Q: What does r2SCAN+rVV10 give for amorphous (Nb2O5)0.242(HfO2)0.41(ZrO2)0.348 (remark: a learned potential made the glass)?
A: The Cahill–Pohl κ_min at 300 K is 0.95 W m-1 K-1, the glass-limit thermal conductivity from Cahill's formula for T ≫ ΘD is 1.1 W m-1 K-1, the longitudinal sound speed cL is 5.00 km s⁻¹ and the transverse sound velocity is 2.74 km s⁻¹.

Q: What does r2SCAN+rVV10 give for amorphous B66C8N26 (at.%, mass density 3.087 g cm⁻³) (remark: a learned potential made the glass; the glass is under strong stress)?
A: The Cahill–Pohl κ_min at 300 K is 1.9 W m-1 K-1, the glass-limit thermal conductivity from Cahill's formula for T ≫ ΘD is 5.3 W m-1 K-1, the longitudinal sound speed cL is 14.6 km s⁻¹ and the transverse sound velocity is 8.92 km s⁻¹.